Formula & Space group & Theory & Remark & Result \\
\hline
RhPt$_{4}$ & I4/m & r2SCAN meta-GGA & - & magnetic moment 2.4 μB per formula unit \\
Co$_{8}$GeSi$_{3}$ & Pm & DFT (PBEsol) & another spin order may be lower & magnetic moment 1.8 μB/formula unit \\
Pd5Hg8Te2 & P-4m2 & r2SCAN+rVV10 & - & total magnetization per formula unit 0.00 Bohr magnetons \\
CaGa$_{5}$Si$_{3}$ & Cmcm & r2SCAN meta-GGA & - & total spin moment 0.00 μB/formula unit \\
GeMn$_{2}$F$_{6}$ & P$\bar{3}$1m & PBEsol+U & another spin order may be lower & total spin moment 10.00 μB/formula unit \\
Ba$_{2}$Pb & Pnma & HSE06 hybrid DFT & - & total magnetic moment 0.00 μB/formula unit \\
HgZn$_{3}$Te$_{4}$ & I$\bar{4}$2m & r2SCAN+rVV10 & - & magnetic moment 0.00 μB per formula unit \\
SrHgS$_{2}$ & Pnma & r2SCAN meta-GGA & - & net moment per formula unit 0.00 μB \\
Tl3(BF4)F2 & P-421m & r2SCAN meta-GGA & - & net magnetic moment 0.00 μB/formula unit \\
Hf$_{2}$MnIr & Cmcm & r2SCAN meta-GGA & - & M$_{tot}$ 0.00 μB per formula unit \\
NaCl-type holmium antimonide & - & DFT (PBEsol) & other calculations of this phase find no net moment & total magnetization per formula unit 3.77 Bohr magnetons \\
YCu$_{3}$Ti$_{4}$O$_{12}$ & Im$\bar{3}$ & r2SCAN meta-GGA & the magnetic order is undecided & net moment 2.0 μB/formula unit \\
Fe3Co5 & Cmmm & r2SCAN meta-GGA & - & total spin moment per formula unit 18.23 μB \\
YBO3 & Pm-3m & r2SCAN meta-GGA & - & magnetic moment 0.00 μB per formula unit \\
Y-123 & Pmmm & vdW-DF3-opt2 & - & total magnetic moment per formula unit 0.00 μB \\
Cu2SnO3 & P-1 & r2SCAN meta-GGA & - & magnetic moment per formula unit 0.00 μB \\
tetragonal CePd4Al4 & P4/nmm, #129 & r2SCAN meta-GGA & - & total spin moment per formula unit 0.00 μB \\
Ti$_{3}$CrC$_{4}$ & R$\bar{3}$m & DFT-LDA & - & total spin moment 0.00 μB/formula unit \\
Rb3USe4 & P2/c & r2SCAN+rVV10 & - & total spin moment per formula unit 0.00 μB \\
Ac$_{2}$O$_{2}$Te & P$\bar{3}$m1 & r2SCAN meta-GGA & - & magnetic moment 0.00 μB/formula unit \\
CaPbSb$_{2}$O$_{8}$ & P$\bar{1}$ & r2SCAN meta-GGA & - & magnetic moment 0.00 μB/formula unit \\
CaAuAs & F-43m & r2SCAN+rVV10 & - & total magnetization per formula unit 0.00 Bohr magnetons \\
LiGdW2O8 & P-1 & r2SCAN+U & the magnetic order is undecided & net magnetic moment 7.00 μB/formula unit \\
tin(II) nitride & P$\bar{3}$m1 & r2SCAN+rVV10 & - & total spin moment 0.00 μB/formula unit \\